| formula | space group | theory | visible light transmission (VLT) through a 10 nm film [%] | spectral width of the hyperbolic regime [eV] | average interband ε₂ between 800 and 2500 nm |
|---|---|---|---|---|---|
| monoclinic Ca-Ag-Al compound Ca<sub>2</sub>AgAl | P2<sub>1</sub>/m, No. 11 | DFT-r2SCAN | 43 | 0.00 | 38 |
| monoclinic yttrium hafnium zirconium nitride (YHf<sub>2</sub>Zr<sub>3</sub>N<sub>6</sub>) | C2/m, No. 12 | DFT-r2SCAN | 72 | 0.00 | 24 |